## lanthanum copper manganese sulfide (La₄Cu₆MnS₁₀) (P1̄, no. 2)
PBE0 results
cell volume: 409.1 Å³
number of formula units Z: 1

## sodium silver chloride (NaAg₂Cl₃) (I4/mmm, no. 139)
HSEsol results
cell volume (12 atoms): 250.2 Å³
volume per atom: 20.85 Å³

## In₇ReB₈O₂₄ (P1̄, no. 2)
r2SCAN results
cell volume: 416.0 Å³
number of atoms in the cell: 40

## rock-salt BaTe (Fm3̄m, no. 225)
PET-MAD-S 1.6 (machine-learned potential) results
cell volume: 349.5 Å³
number of formula units Z: 4
volume per atom: 43.68 Å³

## Sc3Pd2In4 (P-6)
r2SCAN results
cell volume: 183.7 Å³
number of formula units Z: 1

## Sb2S2Te (R-3m)
rev-vdW-DF2 results
cell volume (hexagonal axes, 15 atoms): 403.2 Å³
volume per atom: 26.88 Å³

## wurtz-kesterite FeAg₂SiS₄
r2SCAN results
cell volume: 333.3 Å³
number of atoms in the cell: 16

## Hg4Te3S (P-43m)
r2SCAN+rVV10 results
cell volume: 258.5 Å³
number of formula units Z: 1

## Cu2SiO4 (P42/nnm)
r2SCAN+U+rVV10 results
cell volume (14 atoms): 153.2 Å³
volume per atom: 10.94 Å³

## intermetallic CoMg₂In₂ (P4/mmm, no. 123)
rVV10 results
cell volume (5 atoms): 120.7 Å³
volume per atom: 24.13 Å³

## molybdenum iron silicide (MoFeSi) (Pnma, no. 62)
r2SCAN results
cell volume (12 atoms): 156.6 Å³

## intermetallic Cr₈Rh (I4/mmm, no. 139)
r2SCAN results
cell volume: 237.6 Å³
number of formula units Z: 2

## Sn (P6₃/mmc, no. 194)
PBE results
cell volume (8 atoms): 293.8 Å³

## intermetallic Mo₃Al₅ (P4/mmm, no. 123)
r2SCAN results
cell volume: 120.6 Å³
number of atoms in the cell: 8

## scandium nickel gallium germanide (Sc₃NiGa₃Ge₂) (P6̄2m, no. 189)
r2SCAN results
cell volume (9 atoms): 150.8 Å³

## BiSbSe₂Te (R3m, no. 160)
PBE+D3(BJ) results
cell volume (hexagonal axes): 432.1 Å³
number of atoms in the cell: 15

## aluminum antimonide (AlSb) (Pmmn, no. 59)
SevenNet-0 (machine-learned potential) results
cell volume: 95.10 Å³
number of formula units Z: 2

## intermetallic Y₂Ni₂Cu (C2/c, no. 15)
r2SCAN results
cell volume: 355.8 Å³
number of formula units Z: 4

## quadruple perovskite Mn₄Cu₃SmO₁₂
r2SCAN results
cell volume (Z = 2): 382.0 Å³
volume per atom: 9.550 Å³

## CaSrNI (P3̄m1, no. 164)
vdW-DF-cx results
cell volume: 193.5 Å³
number of atoms in the cell: 8

## C14 Ru₂Gd
PBE results
cell volume (12 atoms): 217.0 Å³

## YAlGa2N4 (R3m)
PET-MAD-S 1.6 (machine-learned potential) results
cell volume (hexagonal axes, Z = 3): 248.6 Å³

## KScTi2O6 (Amm2)
PBE results
cell volume: 246.3 Å³
number of atoms in the cell: 20
volume per atom: 12.32 Å³

## HfW₃S₄Se₄ (P6̄m2, no. 187)
GFN1-xTB (tight binding) results
cell volume (Z = 1): 226.4 Å³

## hafnium zirconium titanium nitride (HfZrTiN₃) (P3m1, no. 156)
PBEsol results
cell volume (Z = 1): 65.07 Å³

## barium magnesium sulfide (BaMg₂S₃) (Cmcm, no. 63)
PBE results
cell volume: 645.2 Å³
number of formula units Z: 4

## Mo3IrCuAl3 (P3m1)
PBE results
cell volume: 127.6 Å³
number of atoms in the cell: 8

## niobium manganese silicide (Nb₅Mn₅Si₆) (P31m, no. 157)
r2SCAN results
remark: doubtful
cell volume: 235.3 Å³
number of atoms in the cell: 16

## hafnium titanium vanadium oxide (HfTi₂VO₈) (Cmm2, no. 35)
PET-OMat-S (machine-learned potential) results
cell volume: 266.8 Å³
number of atoms in the cell: 24

## orthorhombic GeS
rev-vdW-DF2 results
cell volume (Z = 4): 166.6 Å³

## SnSeTe (P-3m1)
rVV10 results
cell volume: 175.7 Å³
number of atoms in the cell: 6

## cerium niobium oxide (CeNb₂O₆) (Cmmm, no. 65)
r2SCAN results
cell volume (Z = 4): 493.6 Å³